CeYPt4 (space group F-43m)
functional: r2SCAN
density: 14.66 g/cm³
cohesive energy: 6.27 eV/atom
states at Fermi level: 0.459 per eV per atom

KAgO2 (space group Cmcm)
functional: LDA
density: 4.33 g/cm³

CdSb2S4 (space group C2/m)
functional: r2SCAN+D4
density: 4.24 g/cm³
energy above competing phases: 25 meV/atom

ordered Cs1.5Na1.5Bi (space group R-3m)
functional: r2SCAN+rVV10
density: 3.91 g/cm³
energy above competing phases: 45 meV/atom
cohesive energy: 1.83 eV/atom

CeRhGe2 (space group Cmcm)
functional: PBE
density: 8.03 g/cm³
energy above competing phases: 24 meV/atom
cohesive energy: 5.18 eV/atom
states at Fermi level: 1.29 per eV per atom

AlB2-type TiB2 (space group P6/mmm)
functional: r2SCAN
density: 4.52 g/cm³
states at Fermi level: 0.12 per eV per atom
experiment: density = 4.45 g/cm³ (ceramic, commercial tile, bulk density)

half-Heusler HfPtGe (space group F-43m), +2% (110) biaxial strain
functional: PBEsol
density: 12.70 g/cm³
mean distance to the nearest neighbour: 2.645 Å
shortest distance from Hf to its first shell of neighbours: 2.653 Å
longest distance from Hf to its first shell of neighbours: 2.681 Å
strain normal to the (110) plane: -1.758 %

SrCuAs (space group P63/mmc)
functional: r2SCAN
density: 5.61 g/cm³
energy above competing phases: -83 meV/atom
cohesive energy: 3.80 eV/atom

MgAlSb (space group I4/mmm)
functional: LDA
density: 4.45 g/cm³
states at Fermi level: 0.38 per eV per atom

TlAuTe2 (space group P4/mbm)
functional: r2SCAN+rVV10
density: 8.64 g/cm³
cohesive energy: 2.97 eV/atom
states at Fermi level: 0.041 per eV per atom

Nb2Mo2N3 (space group R-3m), non-spin-polarized
functional: r2SCAN
density: 8.79 g/cm³
cohesive energy: 6.39 eV/atom
states at Fermi level: 0.30 per eV per atom

BaHfAs2 (space group P63/mmc)
functional: r2SCAN+rVV10
density: 7.43 g/cm³
energy above competing phases: -36 meV/atom
cohesive energy: 5.05 eV/atom
states at Fermi level: 0.15 per eV per atom

Cl4O7 (space group P1)
functional: r2SCAN+D4
density: 2.14 g/cm³
energy above competing phases: 233 meV/atom

Y3C4S (space group P4/mmm)
functional: r2SCAN
density: 4.72 g/cm³
cohesive energy: 6.47 eV/atom
states at Fermi level: 0.20 per eV per atom

L12 ScIr3 (space group Pm-3m)
functional: r2SCAN
density: 17.16 g/cm³
energy above competing phases: 6 meV/atom
cohesive energy: 7.01 eV/atom
states at Fermi level: 1.07 per eV per atom

SrNiRhSi2 (space group I-4m2)
functional: r2SCAN
density: 5.86 g/cm³
energy above competing phases: 59 meV/atom
cohesive energy: 4.97 eV/atom
states at Fermi level: 0.65 per eV per atom

ordered Zr0.2Ti0.8N (space group R-3m)
functional: r2SCAN
density: 5.86 g/cm³
energy above competing phases: 36 meV/atom
cohesive energy: 6.74 eV/atom
states at Fermi level: 0.41 per eV per atom

AuSn2P (space group R-3m)
functional: r2SCAN+rVV10
density: 8.86 g/cm³
energy above competing phases: 16 meV/atom
cohesive energy: 3.66 eV/atom
states at Fermi level: 0.29 per eV per atom

Pb2GaF7 (space group I-42d)
functional: PBE
density: 6.39 g/cm³
energy above competing phases: 116 meV/atom
cohesive energy: 4.03 eV/atom

PtSnO4 (space group P2/m)
functional: r2SCAN
density: 9.10 g/cm³
energy above competing phases: 27 meV/atom
cohesive energy: 4.60 eV/atom

Ag3GeS3Cl (space group P21)
functional: r2SCAN+rVV10
density: 5.08 g/cm³
energy above competing phases: 34 meV/atom
cohesive energy: 3.37 eV/atom

CoFeS4 (space group P21/c)
functional: r2SCAN
density: 4.94 g/cm³
energy above competing phases: 20 meV/atom
cohesive energy: 4.00 eV/atom
states at Fermi level: 0.25 per eV per atom

Li2CaPb (space group Fm-3m)
functional: r2SCAN
density: 5.06 g/cm³
energy above competing phases: -35 meV/atom
states at Fermi level: 0.02 per eV per atom

TaAu2 (space group P6/mmm)
functional: r2SCAN
density: 18.61 g/cm³
energy above competing phases: 49 meV/atom
cohesive energy: 4.94 eV/atom
states at Fermi level: 0.27 per eV per atom

GaNH2 (space group P-3m1)
functional: r2SCAN+rVV10
density: 3.37 g/cm³
energy above competing phases: 46 meV/atom
cohesive energy: 3.44 eV/atom

Ta2Ge (space group Pnma)
functional: PBE
density: 14.03 g/cm³
energy above competing phases: 3 meV/atom
cohesive energy: 6.99 eV/atom
states at Fermi level: 0.38 per eV per atom

Zr4TlC3 (space group R-3m)
functional: r2SCAN
density: 7.96 g/cm³
energy above competing phases: 8 meV/atom
cohesive energy: 6.85 eV/atom
states at Fermi level: 0.22 per eV per atom

Na2Mn3Cl8 (space group R-3m)
functional: r2SCAN+rVV10
density: 2.70 g/cm³
energy above competing phases: 4 meV/atom
cohesive energy: 3.59 eV/atom

BaCo2O4 (space group Ama2)
functional: r2SCAN+U
density: 4.85 g/cm³

Y2AsI2 (space group P-3m1)
functional: r2SCAN+rVV10
density: 5.33 g/cm³
energy above competing phases: -93 meV/atom
cohesive energy: 4.66 eV/atom
states at Fermi level: 0.29 per eV per atom

Li7O2N (space group Immm)
functional: PBE
density: 1.90 g/cm³
energy above competing phases: 109 meV/atom
cohesive energy: 3.43 eV/atom

Ta3Mo (space group P4/mmm)
functional: PBEsol
density: 15.62 g/cm³
mean distance to the nearest neighbour: 2.804 Å
lattice constant a: 4.582 Å
lattice constant c: 3.234 Å
mean distance from the Ta site to its 8 nearest neighbours: 2.804 Å